DFT results

compound, symmetry, functional, spectral reflectance R(λ) at 450 nm [%], spectral reflectance R(λ) at 550 nm [%], spectral reflectance R(λ) at 633 nm [%], spectral reflectance R(λ) at 650 nm [%]
Y6Ge2As3Te, C2/m, r²SCAN+rVV10, 33, 31, 34, 34
Pd5Cu2Al, Pbam, DFT (r2SCAN), 55, 58, 62, 63
EuPd2Si2, I4/mmm, DFT (r2SCAN), 35, 54, 67, 67
Hf2Pt3Au3, R32, DFT (r2SCAN), 50, 50, 51, 51
Ti2BC, Cmcm, DFT (r2SCAN), 46, 49, 50, 50
ZrNiAu, I4mm, DFT (r2SCAN), 49, 50, 48, 48
La2Mg2Rh4B, I4/mmm, DFT (r2SCAN), 44, 52, 54, 54
Ti3RhC2, P63/mmc, DFT (r2SCAN), 49, 52, 58, 59